Calculated properties

Formula  Space group  Case  Theory  Remark  Result  observed
SnGaNb₄C₂  P6̄m2  -  r²SCAN  -  Drude plasma frequency 4.80 eV; square root of the mean-square Fermi velocity 5.39 ×10⁵ m/s; λ × ρ_0 12.7 ×10⁻¹⁶ Ω m²; minimum plasma frequency 2.55 eV; plasma frequency along the direction where it is highest 5.59 eV; resistivity × MFP along the best axis 9.47 ×10⁻¹⁶ Ω m²  -
Bi₃Cu₃Te₅Se  Cm  -  HSE  -  formation energy per atom -0.16 eV/atom  -
Au₂La₃Ge₂  C2/m  -  r²SCAN  -  Drude plasma frequency 2.86 eV; square root of the mean-square Fermi velocity 3.04 ×10⁵ m/s; λ × ρ_0 20.2 ×10⁻¹⁶ Ω m²; minimum plasma frequency 2.40 eV; plasma frequency along the direction where it is highest 3.52 eV; resistivity × MFP along the best axis 14.0 ×10⁻¹⁶ Ω m²  -
La5Ni2Sn  I4/mcm  -  r²SCAN  -  calculated bandgap energy 0.00 eV  -
PdNbSi  Pnma  +2% uniaxial deformation along [100], cell otherwise fixed  GGA-PBEsol  -  electronic density of states near the Fermi level (within about 0.4 eV) 0.566 states/eV per atom; energy difference ΔE with respect to the unstrained lattice 5.499 meV per atom; uniaxial tensile stress (negative in compression) 5.803 GPa  -
PbPdF4  I4/mcm  -  r²SCAN  -  strongest IR peak position 456 cm-1; intensity of the strongest IR band 555 km/mol; total infrared intensity 1614 km/mol; highest longitudinal-optic (LO) polar mode frequency 543 cm-1  -
ZnRuMnV  F4̄3m  Al_Zn, 1 of 8 replaced  GGA-PBEsol  doubtful  substitution energy -1.23 eV  -
ZnIr₅Mg₂B₂  P4/mbm  -  r²SCAN  -  volume-specific absorption cross-section σ_abs/V of a small sphere in H₂O (400–700 nm) 19 μm²/μm³; volume-specific absorption cross-section σ_abs/V of a small sphere in H₂O (700–1350 nm) 6.7 μm²/μm³  -
Mg3Au4Al7  C2/m  -  r²SCAN  -  bulk modulus B 95 GPa  -
Nb3NiAl2N  Fd-3m  -  r²SCAN  -  CIE L* 76; CIELAB a* 1; CIELAB b* 2; chroma (C*_ab) 2  -
YBaKSi₂O₇  P2₁/c  Sr_K, at the chemical potential limit most favorable to the defect  r²SCAN with HSE06 band edges  further charges may be stable  formation energy (E_F = E_g/2) -0.65 eV  -
zinc telluride (ZnTe)  -  shear strain of +1.5% between the [110] and [001] directions  LDA (VWN)  -  calculated smallest direct gap 0.945 eV  unstrained ZnTe (cubic, F-43m): band gap = 2.26 eV (300 K)
CaMn4Ga8  I4/mmm  -  r²SCAN  -  density of states at the Fermi level 0.42 per eV per atom  -
HgPb₂S₂I₂  C2/m  -  r²SCAN+rVV10  -  formation energy per atom -0.58 eV/atom  -
MgCu2GeSe4  I-4  -  optB88-vdW  doubtful: it includes the strain energy of another functional's geometry  formation energy per atom -0.45 eV/atom  -
tungsten diselenide monolayer contacted by magnesium(0001)  -  -  r²SCAN+rVV10 with HSE06 band edges  this method failed a lab check: a barrier's change between two contacts, against spectra  E_c − E_F at the interface 0.635 eV; E_F − E_v at the interface 1.11 eV  -
LuMo5  P4/mmm  -  HSE  without LO-TO splitting  ω_max(Γ) 278 cm-1  -
InNaSe₂  R3̄m  -  r²SCAN  -  In 5s PDOS per atom integrated over occupied states 1.0; occupied In 5s band center relative to the valence band maximum -5.32 eV; In 5p PDOS per atom integrated over occupied states 1.6; Se 4p PDOS per atom integrated over occupied states 4.8; occupied Se 4p band center relative to the valence band maximum -1.69 eV  -
MoSc  P4/nmm  -  r²SCAN  -  C11 250 GPa; C12 44.9 GPa; C13 57.3 GPa; C33 121 GPa; C44 53.4 GPa; C66 33.9 GPa  -
Cu2HgF4  C2/c  -  r²SCAN  -  magnitude of the Cu spin magnetic moment with spin-orbit coupling 0.63 μ_B; net spin moment μ_S from a spin-orbit calculation 1.62 μB per formula unit  -
Ga₃Ni₄MgY₂  P4̄m2  -  r²SCAN  -  minimum Ni–Ga interatomic distance 2.37 angstrom; minimum Mg–Ni interatomic distance 2.52 angstrom; minimum Y–Ni interatomic distance 3.04 angstrom  -
amorphous Mo₄₉Zr₅₁ alloy  -  -  r²SCAN  a learned potential made the glass  c_v (harmonic, 500 K) 0.262 J/g·K; c_v (harmonic, 600 K) 0.264 J/g·K  -
Zn2AlCr3Se8  R-3m  at 300 K  r²SCAN  -  median free path of the heat carriers 110 nm; median v_g (heat carriers) 2.6 km/s; median relaxation time of heat-carrying phonons 34 ps  -
cesium magnesium hexacyanoferrate(II) (Cs₂MgFe(CN)₆)  Fm3̄m  -  r²SCAN  -  Cs root mean square displacement (1D RMSD) at 0 K 0.058 angstrom; Mg root mean square displacement (1D RMSD) at 0 K 0.053 angstrom; Fe root mean square displacement (1D RMSD) at 0 K 0.040 angstrom; C root mean square displacement (1D RMSD) at 0 K 0.064 angstrom; N root mean square displacement (1D RMSD) at 0 K 0.078 angstrom  -
tungsten oxytetrachloride (WOCl₄)  I4  -  GGA-PBE  -  lattice constant a 9.645 angstrom; c-axis lattice parameter 3.994 angstrom  a = 8.463, c = 3.989 Å (tetragonal, X-ray powder diffraction)
CaFe₂P₄O₁₄  P1̄  T = 600 K  r²SCAN+U  -  frequency at 50% cumulative lattice thermal conductivity 78 cm-1; frequency at 90% cumulative lattice thermal conductivity 425 cm-1  -
GaInZn (001) surface  C2/m  thickness t = 17.9 Å  HSE  -  vacuum work function 4.06 eV  -
Sn₂Mg₅La  Immm  -  r²SCAN  -  unscreened Drude plasma energy 3.28 eV; smallest eigenvalue of the unscreened plasma frequency tensor 2.06 eV; lowest volume plasmon energy E_p 11.70 eV; localised surface plasmon Q factor (−ε_1/ε_2) for 633 nm light 0.07; absorptance averaged over the solar spectrum in the opaque limit 39 %; visible light transmittance of a 10 nm film 21 %  -
scandium(III) sulfide (Sc₂S₃)  R3̄m  -  r²SCAN+D4  -  net spin moment 0.00 Bohr magnetons per atom  -
ThHo₃Rb₃Te₈  R3̄m  -  r²SCAN+rVV10  4f levels left out  E_above_hull 7 meV per atom; volumetric mass density 5.72 g/cm3  -
m-zirconia  -  Ga_Zr-C_O pair  r²SCAN  -  E_bind (C_O••• + Ga_Zr′ -> (C_O-Ga_Zr)••, > 0 is attractive) 2.34 eV; E_bind (C_O•• + Ga_Zr′ -> (C_O-Ga_Zr)•, > 0 is attractive) 2.17 eV; E_bind (C_O′′ + Ga_Zr′ -> (C_O-Ga_Zr)′′′, > 0 is attractive) 0.22 eV  -
InTaF6  R-3  -  r²SCAN  -  calculated bandgap energy 4.09 eV  -